With r²SCAN+D3(BJ)-ATM, we obtain for ordered Hg<sub>0.25</sub>Zn<sub>0.75</sub>Se<sub>0.25</sub>Te<sub>0.75</sub> (space group R3m, rhombohedral) a unit-cell volume (hexagonal axes) of 678.9 Å³ and a number of atoms in the cell of 24.

Calculations on LiInSe<sub>2</sub> (lithium indium diselenide) (space group P-4m2, tetragonal) with DFT-PBEsol yield a unit cell volume of 102.9 Å³ and a number of atoms in the cell of 4.

Calculations on intermetallic SrPtCd (space group Pnma, orthorhombic) with DFT-r2SCAN yield a cell volume V of 291.4 Å³ and a number of atoms in the cell of 12.

Calculations on the barium magnesium platinum oxide BaMgPt<sub>2</sub>O<sub>6</sub> (space group P-31m, trigonal) with DFT-r2SCAN yield a unit cell volume (Z = 1) of 150.0 Å³.